Simulation summary

r2SCAN+rVV10 predicts that the 121Sb Mössbauer spectrum of CsRbSb2Se4 [C2] has a mean IS (vs. InSb) of -4.05 mm/s.

r2SCAN+rVV10 predicts that the 121Sb Mössbauer spectrum of Ba6Sb3P [P2_1/c] has a mean IS (vs. InSb) of 0.91 mm/s.

r2SCAN+rVV10 predicts that the 121Sb Mössbauer spectrum of CuGa6Sb7Te8Cl24 [P-1] has a mean IS (vs. InSb) of -5.92 mm/s.

r2SCAN gives the 121Sb Mössbauer spectrum of Sc2PdPtSb2 [Pm] a mean IS (vs. InSb) of 2.03 mm/s.

r2SCAN predicts that the 121Sb Mössbauer spectrum of ScRh3Sb2 [C2/m] has a mean IS (vs. InSb) of 2.29 mm/s.

r2SCAN+rVV10 gives the 121Sb Mössbauer spectrum of InGa4Sb5 [R3m] a mean IS (vs. InSb) of 0.64 mm/s.